Simulation summary

Within r2SCAN, Nb2RhGa (Pmmm, #47) is found to have an average Bader charge of Nb of 0.77 e, an average Bader charge of Rh of -1.13 e and an average Bader charge of Ga of -0.42 e.
Within Boltzmann equation in r2SCAN+rVV10, with S's mass set to 79, Mg4Te3S (P-4m2) (temperature: 300, grain: 20, mass of: S, mass: 79.0) is found to have a mean LTC at room temperature and 20 nm grain size from BTE calculations with the r2SCAN meta-GGA after changing one element's atomic mass of 2.27 W/(m·K).
Within r2SCAN, Ti4CuZn (P4/mmm, #123) is found to have a C_abs/V of a small sphere in water (400–700 nm) of 15 μm²/μm³ and a C_abs/V of a small sphere in water (700–1350 nm) of 4.1 μm²/μm³.
Within r2SCAN+U, Mg2NbMoO6 (R3, #146) is found to have a 15 component of the elastic stiffness tensor in Voigt notation of -17.9 GPa.
Within r2SCAN, SrPuGe (P4/nmm, #129) is found to have a Sr-4d N(EF) per eV per Sr atom of 0.28, a Pu-6d N(EF) per eV per Pu atom of 0.46, a Pu-5f N(EF) per eV per Pu atom of 1.96, a Ge-4s N(EF) per eV per Ge atom of 0.017 and a Ge-4p N(EF) per eV per Ge atom of 0.24.
Within r2SCAN+rVV10, Ba2Sr2Sb3 (C2/m, #12) is found to have a formation energy from the elements of -1.23 eV atom⁻¹.
Conduction electrons in Ga3AsTeSe2 (Cm, #8) was studied in HSE06+SOC, where its thermopower at room temperature for a doping level of 1e+18 cm⁻³ equals -236 μV/K, its thermopower at room temperature for a doping level of 1e+19 cm⁻³ equals -83 μV/K and its thermopower at room temperature for a doping level of 1e+20 cm⁻³ equals -41 μV/K.
Within HSE06, a neutral Ge vacancy in Sc4InGeC2 (P-6m2, #187) (32-atom cell) is found to have a near-Fermi-level density of states (DOS, window half-width ≈ 0.4 eV) of 0.319 states/eV per atom.
Within HSE06, LaAlN2 (P21/c, #14) is found to have a mean atomic volume of 14.6 Å³/atom.
Within HSE06, CaMgSeS (Amm2, #38) is found to have a crystallographic density Dx of 3.040 g/cm^3, an average distance from each atom to its closest neighbor of 2.589 Å, an a of 5.655 Å, a lattice parameter b of 4.173 Å, a lattice parameter c of 16.24 Å and a mean separation ⟨d⟩ between sulfur and its 5 closest neighbors of 2.763 Å.
Within r2SCAN, SrPtF6 (R-3m) (remark: has imaginary modes; without LO-TO splitting) is found to have a highest optical phonon frequency at Γ of 621 cm-1.
Ti2CrGe (F-43m, #216) was studied in r2SCAN, where its maximum magnetic moment on an individual atom equals 2.98 Bohr magnetons, its magnetisation μ0M equals 0.00 T and its unsigned degree of spin polarisation at EF equals 100 %.
ScAlTe3 (Ama2, #40) was studied in r2SCAN+rVV10, where its 3d orbital population per Sc atom (occupied states) equals 1.6, its occupied Sc 3d band center relative to the valence band maximum equals -2.30 eV, its 3p orbital population per Al atom (occupied states) equals 1.8, its 5s orbital population per Te atom (occupied states) equals 1.7, its occupied Te 5s band center relative to the valence band maximum equals -10.97 eV and its 5p orbital population per Te atom (occupied states) equals 4.5.
Within r2SCAN, CaBiO(PO4) (P-1) is found to have a zz component of the Ca electric-field-gradient tensor in its principal axis system of -1.73 ×10²¹ V/m², a Ca-site field-gradient asymmetry parameter of 0.58, a size of the Ca NMR quadrupolar coupling CQ of 1.70 MHz, a frequency of the uppermost Ca NQR line of 0.352 MHz, a zz component of the Bi electric-field-gradient tensor in its principal axis system of -79.6 ×10²¹ V/m² and a Bi-site field-gradient asymmetry parameter of 0.36.
Within HSE12, the (11-20) surface of Sc4Zn3Al (R-3m) (9.4 Å film) is found to have a theoretical energy band gap of 0.00 eV.
Within r2SCAN+rVV10 with HSE06 band edges, I-43d Cu15Si4(100) on F-43m ZnTe(100) (remark: this method failed a lab check: a barrier's change between two metals on one substrate) is found to have an electron Schottky barrier of 1.16 eV and a hole Schottky barrier of 0.876 eV.